* tantalum ruthenium silicide (Ta$_2$RuSi$_2$) (P4/mbm): r²SCAN calculated bandgap energy 0.00 eV
* C$_{20}$H$_{20}$Cl$_2$MnN$_4$O$_2$ (P$\bar{1}$): r2SCAN+rVV10 elastic modulus c$_{24}$ 3.5 GPa, elastic modulus c$_{25}$ 3.0 GPa, elastic modulus c$_{26}$ -1.0 GPa, elastic modulus c$_{34}$ 4.9 GPa, elastic modulus c$_{35}$ 4.8 GPa, elastic modulus c$_{36}$ 0.0 GPa
* RbLi6BiO6 (R-3m): r²SCAN m$_h$* (ab plane) 1.8 m₀, c-axis hole mass m$_h$,c 1.6 m₀
* YZn3N3 (P63/mmc), Li on Zn's site, site 4f at 1/3 2/3 0.63: r2SCAN with HSE06 band edges (0/-1) defect level above the top of the valence band 0.03 eV, (0/-1) defect level below the bottom of the conduction band 1.82 eV
* Ca-Sc-Zn compound CaSc$_2$Zn$_3$ (P4/mmm): r²SCAN width of the energy range where the principal components of Re ε differ in sign 0.00 eV, mean ε2 over 800–2500 nm (interband only, no Drude term) 24
* Y3ScPt4Ag4 (Cm): HSE atomic volume 19.9 Å^3/atom
* Mn$_2$K$_3$Br$_5$Cl$_2$ (I4/mmm): r2SCAN+U+rVV10 net magnetization 0.00 μB/atom
* chromium molybdenum silicide (Cr$_3$Mo$_3$Si$_2$) (R$\bar{3}$), superlattice with 2/2 periodicity: GGA-PBEsol D(E) averaged from about 0.4 eV below to about 0.4 eV above E$_F$ 0.618 states/eV per atom